According to DFT (r2SCAN), Li$_3$Te$_2$ in C2 has a unit cell volume of 3909 Å³, a number of formula units Z of 32 and a volume per atom of 24.43 Å³.
According to DFT (r2SCAN), Fe$_5$ZnAl$_2$ in I4/mmm has a unit cell volume (16 atoms) of 198.4 Å³.
At the r2SCAN+rVV10 level, C$_{24}$H$_{30}$N$_4$O$_6$P$_2$ in P$\bar{1}$ shows a unit cell volume of 575.5 Å³ and a number of formula units Z of 1.
At the PET-OMat-S (machine-learned potential) level, Zr$_4$HfWN$_6$ in C2/m shows a unit cell volume (24 atoms) of 325.4 Å³ and a volume per atom of 13.56 Å³.
At the DFT (PBEsol) level, BaLaCu$_2$Ge$_2$ in P4mm shows a unit cell volume (6 atoms) of 135.5 Å³ and a volume per atom of 22.59 Å³.
At the r2SCAN+D3(BJ) level, C$_5$H$_5$ClIN in P2$_1$/m shows a unit cell volume of 363.5 Å³ and a number of formula units Z of 2.
At the PET-OMat-S (machine-learned potential) level, V$_7$Mo in I4/mmm shows a unit cell volume of 219.3 Å³, a number of formula units Z of 2 and a volume per atom of 13.71 Å³.
According to DFT (PBEsol), PdPtTe$_2$ in P$\bar{3}$m1 has a unit cell volume of 84.87 Å³, a number of formula units Z of 1 and a volume per atom of 21.22 Å³.
At the hybrid DFT (HSE06) level, Ti4InC2P in P-6m2 shows a unit cell volume (Z = 1) of 109.0 Å³.
At the optB88-vdW level, brucite Mg(OH)2 in P-3m1 shows a unit cell volume (5 atoms) of 40.75 Å³.
According to DFT (PBEsol), Hf$_3$ZrBi$_2$P$_2$ in P3m1 has a unit cell volume (8 atoms) of 167.0 Å³.
According to MACE-MPA-0 (machine-learned potential), HfAgCu$_4$ in F$\bar{4}$3m has a unit cell volume (Z = 4) of 339.2 Å³ and a volume per atom of 14.13 Å³.
According to MACE-MPA-0 (machine-learned potential), Al$_2$B$_2$N$_3$As in Amm2 has a unit cell volume of 213.2 Å³ and a number of atoms in the cell of 16.
According to DFT (PBE), K$_2$PdC$_2$ in P$\bar{3}$m1 has a unit cell volume of 123.8 Å³ and a number of formula units Z of 1.
According to rev-vdW-DF2, ZnSb$_4$Te$_7$ in P$\bar{3}$m1 has a unit cell volume (12 atoms) of 372.6 Å³.
According to DFT (r2SCAN), NaRe$_3$O$_9$ in P4/mmm has a unit cell volume of 161.7 Å³ and a number of formula units Z of 1.
At the DFT (r2SCAN) level, BeMg$_3$Te$_2$S$_2$ in Cm shows a unit cell volume (16 atoms) of 403.0 Å³ and a volume per atom of 25.19 Å³.
According to DFT (PBEsol), Ni2SnBi in P-6m2 has a unit cell volume of 212.9 Å³ and a number of atoms in the cell of 12.
According to DFT (PBE), In$_4$PAs$_3$ in R3m has a unit cell volume (hexagonal axes) of 691.8 Å³ and a number of formula units Z of 3.
At the PBE+D3(BJ) level, CuTe$_2$Cl in P2$_1$/c shows a unit cell volume (16 atoms) of 415.8 Å³.
According to DFT (PBEsol), Li2GeSe3 in Cc has a unit cell volume (24 atoms) of 563.8 Å³ and a volume per atom of 23.49 Å³.
According to DFT (r2SCAN), Fe$_4$CoPt$_3$ in P4/mmm has a unit cell volume of 106.4 Å³ and a number of formula units Z of 1.
According to DFT (r2SCAN), AgZrSi$_2$O$_7$ in C2 has a unit cell volume (22 atoms) of 271.7 Å³ and a volume per atom of 12.35 Å³.
According to HSE06+D3, SeO$_2$Cl$_2$ in Fdd2 (remark: doubtful: it relaxed to a cell whose proportions differ from the given one's by over 8%) has a unit cell volume of 979.3 Å³ and a number of atoms in the cell of 40.